hybrid DFT (HSE06) gives substitutional zirconium on the hafnium site (Zr$_{Hf}$) in Hf$_{16.67}$Si$_{16.67}$O$_{66.67}$ glass (mean over sites) (remark: this method failed its lab check; a learned potential made the glass) a donor level (+1/0) above E$_v$ of 0.64 eV, a donor level (+1/0) below E$_c$ of 5.30 eV, an acceptor level (0/-1) above E$_v$ of 5.51 eV and an acceptor level (0/-1) below E$_c$ of 0.43 eV.
r2SCAN+rVV10 with HSE06 band edges predicts that Y vacancy in YAgTe2 (P-421m) has a triple acceptor level (-2/-3) above E$_v$ of 0.20 eV and a triple acceptor level (-2/-3) below E$_c$ of 1.25 eV.
DFT (r2SCAN) predicts that Y$_8$MgC$_4$ (C2/m, No. 12) has a P(E$_F$) of 5 %.
DFT-PBEsol gives SrRuFeO$_6$ (P-31c, No. 163) (remark: doubtful: a reported test of magnetic order or of stability may not show what is said of it) a ΔE relative to the P312 configuration of -0.452 meV per atom.